Calculated properties

## AlRu3Ta4 (110) surface in P4/mmm, #123, film thickness 4.2 Å
DFT-HSE06 results
DOS within ~0.2 eV of EF: 0.743 states/eV per atom

## CuZr2AsP in P3m1, #156, P = 5 GPa
DFT-HSE06 results
DOS within ~0.2 eV of EF: 0.393 states/eV per atom

## SnSc4GeSe2 in P2/m, #10
vdW-DF3-opt2 results
DOS within ~0.2 eV of EF: 0.288 states/eV per atom

## ZrV2S4Te2 in P-3m1, #164
DFT (LDA) results
DOS within ~0.2 eV of EF: 0.570 states/eV per atom
spin polarization near the Fermi level: 61.34 %
max. atomic spin moment ms: 1.038 Bohr magnetons